| compound | space group | theory | charge neutrality level (CNL) measured from the top of the valence band [eV] |
|---|---|---|---|
| Ruddlesden-Popper Ba<sub>2</sub>SnO<sub>4</sub> | I4/mmm | an estimate of the branch point (r²SCAN) | 2.61 |